Formula & Symmetry & Theory & Remark & Result \\
\hline
RbNbO3 & P4mm & r2SCAN meta-GGA & - & M$_{tot}$ per f.u. 0.00 μB \\
HLi$_2$PdRh & P4/nmm, no. 129 & r2SCAN meta-GGA & - & magnetic moment per formula unit 0.00 μB \\
BeCl$_6$CuRb$_2$ & Pc, no. 7 & r2SCAN+rVV10 & - & total magnetization 0.00 μB per formula unit \\
Fe$_4$MnNi$_5$ & P4/m, no. 83 & DFT (PBEsol) & another spin order may be lower & total magnetic moment 15.13 μB per formula unit \\
FePd6Al & Fm-3m & r2SCAN meta-GGA & - & total magnetization 0.00 μB per formula unit \\
GeHKSi & C2/m, no. 12 & r2SCAN meta-GGA & - & net magnetic moment 0.00 μB per formula unit \\
Cr$_3$NiO$_6$ & C2/m, no. 12 & r2SCAN+U & - & magnetic moment 10.0 μB per formula unit \\
ClCr$_2$S$_2$ & Pnma, no. 62 & r2SCAN meta-GGA & - & magnetic moment per formula unit 0.00 μB \\
O$_6$PbRuSr$_2$ & I4/m, no. 87 & r2SCAN meta-GGA & another spin order may be lower & magnetic moment 2.51 μB per formula unit \\
CrNbO4 & Cmmm & RPBE & other calculations of this phase find no net moment & total magnetic moment 3.0 μB/formula unit \\
CdKScTe$_3$ & Cmmm, no. 65 & r2SCAN meta-GGA & - & total spin moment 0.00 μB per formula unit \\
Kochi's catalyst & C2/m, no. 12 & r2SCAN+U & - & total magnetic moment 0.00 μB per formula unit \\
LuPdSc & I4$_1$/amd, no. 141 & BEEF-vdW & - & net moment 0.00 μB/formula unit \\
MoN$_4$Zn$_3$ & Pbca, no. 61 & r2SCAN meta-GGA & - & total spin moment per formula unit 0.00 μB \\
P$_2$Ru$_3$ & P-3, no. 147 & r2SCAN meta-GGA & - & total magnetization 0.00 μB per formula unit \\
CrIn$_2$O$_3$ & P2$_1$/c, no. 14 & r2SCAN+U & - & total magnetization 0.00 μB per formula unit \\
AgCoF$_6$ & P-1, no. 2 & B3LYP & the magnetic order is undecided & magnetic moment per formula unit 0.00 μB \\
AlAs$_5$Ga$_4$ & R3m, no. 160 & r2SCAN meta-GGA & - & total magnetic moment 0.00 μB per formula unit \\
BaC$_5$Ga$_4$ & P-42m, no. 111 & r2SCAN+rVV10 & - & magnetic moment 0.00 μB/formula unit \\
Ba$_2$O$_4$Pd & I4/mmm, no. 139 & r2SCAN meta-GGA & the magnetic order is undecided & net magnetic moment 0.16 μB per formula unit \\
CdPt$_4$U & F-43m, no. 216 & DFT (PBEsol) & not the ground state & magnetic moment per formula unit 1.46 μB \\
beta-lithium iron(II) phosphate & - & r2SCAN+U+rVV10 & - & magnetic moment 0.00 μB per formula unit \\
AsBaFMn & P4/nmm, no. 129 & r2SCAN+rVV10 & - & total magnetic moment 0.00 μB/formula unit \\
Cr$_2$Mn$_3$NiO$_{24}$P$_6$ & P1, no. 1 & r2SCAN+U & - & magnetic moment per formula unit 7.00 μB \\